First-principles data

Within PBEsol+D3(BJ), Sn5SiN8 [Pm] is found to have a conventional cell volume of 208.7 Å³, a number of atoms in the cell of 14 and a volume per atom of 14.91 Å³.

tetragonal Al₅Cu₂Rh₅Ti₂ [P4mm, #99] was studied in SevenNet-l3i5 (machine-learned potential), where its unit-cell volume (14 atoms) equals 195.2 Å³ and its volume per atom equals 13.94 Å³.

NdZnON [P63mc] was studied in r2SCAN meta-GGA, where its volume of the unit cell (8 atoms) equals 144.6 Å³.

monoclinic ZrPbTl₂S₄ [C2/c, #15] was studied in r2SCAN+rVV10, where its unit cell volume equals 812.8 Å³ and its number of atoms in the cell equals 32.

Within r2SCAN meta-GGA, rhombohedral W₂InYN₆ [R3, #146] is found to have a conventional cell volume (hexagonal axes, 30 atoms) of 365.4 Å³.

tetragonal Au₂SrGe₂ [P4/nmm, #129] was studied in PET-OMat-S (machine-learned potential), where its unit cell volume (10 atoms) equals 222.5 Å³ and its volume per atom equals 22.25 Å³.

tetragonal NiFeMn [I4mm, #107] was studied in DFT (PBE), where its cell volume (Z = 2) equals 67.36 Å³.

tetragonal In₂Ta [P4/mmm, #123] was studied in HSE06 hybrid DFT, where its unit-cell volume equals 64.33 Å³ and its number of formula units Z equals 1.

Within DFT (PBE), Cs3Lu2I9 [P-3m1] is found to have a unit cell volume (14 atoms) of 672.1 Å³.

hexagonal Sc₄C₂SbSe [P6̄m2, #187] was studied in r2SCAN meta-GGA, where its cell volume V equals 137.7 Å³ and its number of atoms in the cell equals 8.

Within r2SCAN meta-GGA, NiPt4Ag [P4/mmm] is found to have a cell volume V (Z = 1) of 89.10 Å³.

Within r2SCAN+U, monoclinic Mn₃Mg₁₀O₁₆ [C2/m, #12] is found to have a conventional cell volume of 581.2 Å³ and a number of atoms in the cell of 58.